| Compound | Symmetry | Functional | Result |
|---|---|---|---|
| NiPdAuZn | F-43m | r²SCAN | distance to the convex hull 116 meV/atom; cohesive energy (E_coh) 3.60 eV/atom; DOS at EF 0.51 per eV per atom; bare Sommerfeld coefficient 4.80 mJ/(mol K²); ρ 12.72 g/cm3; spin-orbit-corrected formation energy per atom -0.199 eV/atom |
| Sc2Co2In | Cmmm | r²SCAN | distance to the convex hull 52 meV/atom; cohesive energy (E_coh) 4.32 eV/atom; DOS at EF 0.41 per eV per atom; bare Sommerfeld coefficient 4.85 mJ/(mol K²); ρ 6.08 g/cm3 |